Simulation summary

crystal	space group	method	remark	result
gallium iridium selenide (GaIr₃Se₅)	Pmn2₁, No. 31	r2SCAN+rVV10	-	net moment per formula unit 0.00 μB
ZrMnCo₄Zn₂ intermetallic	R-3m, No. 166	DFT-r2SCAN	-	net moment 0.00 μB/formula unit
FeIn	Pm-3m	DFT (LDA)	another spin order may be lower	magnetic moment 1.65 μB per formula unit
Y₂ScTl₃ intermetallic	P-3m1, No. 164	DFT-r2SCAN	-	net magnetic moment 0.00 μB per formula unit
Ce₃Sn₇ intermetallic	Cmmm, No. 65	DFT-r2SCAN	-	net magnetic moment 0.00 μB/formula unit
cubic Laves phase Co₂Sc	-	DFT-r2SCAN	-	net moment 2.10 μB/formula unit
BaIn2Se4	P4/nbm	DFT-r2SCAN	-	total spin moment per formula unit 0.00 μB
Sb₆O₁₃	Cm, No. 8	r2SCAN+rVV10	-	total spin moment per formula unit 0.00 μB
cobalt nickel boride (Co₁₁Ni₁₂B₆)	Fm-3m, No. 225	DFT-r2SCAN	-	net magnetic moment 20.78 μB/formula unit
vanadium gallium oxide (VGaO₃)	P6₃/mmc, No. 194	DFT-PBEsol	-	magnetic moment 2.0 μB/formula unit
rubidium titanium selenide (RbTiSe₂)	C2/c, No. 15	DFT (LDA)	other calculations of this phase find no net moment	magnetic moment 1.0 μB per formula unit
NSF3	Pnma	HSE06+D3	-	magnetic moment 0.00 μB/formula unit
EuI2	Pnma	DFT-HSE06	-	total spin moment 7.00 μB/formula unit
Li₂CaSn intermetallic	Fm-3m, No. 225	r2SCAN+rVV10	-	total spin moment per formula unit 0.00 μB
potassium gadolinium fluoride (K₃GdF₆)	P2₁/c, No. 14	RPBE	-	total magnetic moment per formula unit 7.0 μB
strontium cobalt niobium oxide (Sr₄CoNbO₈)	Cmmm, No. 65	DFT-r2SCAN	-	total spin moment 0.00 μB per formula unit
thallium lanthanum niobium oxide (TlLa₁₁Nb₄O₂₈)	P1, No. 1	DFT-HSE06	-	net magnetic moment 0.00 μB per formula unit
scandium aluminum molybdenum oxide (ScAl₂MoO₆)	R-3m, No. 166	r2SCAN+U	-	total spin moment 0.00 μB per formula unit
barium titanium oxide (BaTi₃O₆)	R32, No. 155	DFT-PBEsol	another spin order may be lower	magnetic moment 1.99 μB per formula unit
CuCr2B2O10	C2	DFT-PBE	-	net moment 1.00 μB/formula unit
iron gallium carbide (Fe₆Ga₂C)	P4/mmm, No. 123	DFT-r2SCAN	-	magnetic moment per formula unit 5.52 μB
GeSiS₃	P1, No. 1	r2SCAN+rVV10	-	total magnetic moment 0.00 μB per formula unit
mercury zinc sulfide (Hg₂ZnS₃)	Cmc2₁, No. 36	r2SCAN+rVV10	-	total magnetic moment 0.00 μB/formula unit
Rh₂NiAg₃ intermetallic	C2/m, No. 12	DFT-r2SCAN	another spin order may be lower	net moment 2.37 μB/formula unit
rhodium zinc boride (Rh₂ZnB₂)	I4/mmm, No. 139	revTPSS	-	net magnetic moment per f.u. 0.00 μB
MnPd₂ intermetallic	Fmmm, No. 69	AM05	-	net moment 0.00 μB/formula unit
titanium aluminum ruthenium oxide (Ti₂AlRuO₆)	R3, No. 146	rSCAN	another spin order may be lower	magnetic moment 1.00 μB/formula unit
Zn₃Ba₂O₄Cl₂	I4/mmm, No. 139	DFT-r2SCAN	-	net moment 0.00 μB/formula unit
Ni₄PtZn₃ intermetallic	Pmma, No. 51	DFT-r2SCAN	-	net magnetic moment 0.50 μB per formula unit
Sc2Hf3Co3Cu2Ge2Sb3	R3m	r2SCANh	-	total magnetic moment per formula unit 0.00 μB
CoSO₄·H₂O	C2/c, No. 15	DFT-r2SCAN	-	net magnetic moment 0.00 μB per formula unit
FeIr₆Cu intermetallic	P4/mmm, No. 123	DFT-PBEsol	another spin order may be lower	total magnetic moment 2.45 μB per formula unit